| Crystal | System | Functional | E_strain [meV per atom] | Average in-plane stress (tensile positive) [GPa] |
|---|---|---|---|---|
| ceria (CeO2) | (001) plane strained biaxially by +0.75% | r2SCAN | 1.518 | 2.994 |